| formula | space group | theory | distance to the next valence band [eV] |
|---|---|---|---|
| monoclinic PbLiCsSe₂ | No. 12 | r²SCAN+rVV10 | 0.16 |
| orthorhombic Sr₂BaO₃ | No. 71 | DFT (r2SCAN) | 0.26 |